Computed values

thoreaulite (Ta2SnO6)
functional: HSE06
calculated least direct gap: 3.14 eV
calculated band gap with spin-orbit coupling: 3.10 eV
density: 8.18 g/cm³
energy above competing phases: -17 meV/atom

Ni2AsSe2, sheet, bilayer, one layer rotated by 180°, Se directly above As
functional: rev-vdW-DF2
density of states within about 0.2 eV of the Fermi level: 0.577 states/eV per atom

Mn4HfP2 (P42/mnm)
functional: r²SCAN
plasma frequency: 1.99 eV
rms Fermi velocity: 1.66 ×10⁵ m/s
resistivity times mean free path: 24.0 ×10⁻¹⁶ Ω m²
lowest plasma frequency: 1.77 eV
highest plasma frequency: 2.09 eV
resistivity times mean free path along best axis: 22.2 ×10⁻¹⁶ Ω m²

AgZrO5P (C2/c)
functional: r²SCAN
bulk modulus: 95 GPa